DFT results

Crystal & Space group & Functional & Result \\
\hline
Pr2NiIr & P21/m & r²SCAN & unit cell volume (8 atoms) 184.9 Å³; volume per atom 23.11 Å³ \\
HgMg$_{2}$SeTe$_{2}$ & C222, no. 21 & MACE-MPA-0 (machine-learned potential) & unit cell volume (12 atoms) 346.2 Å³ \\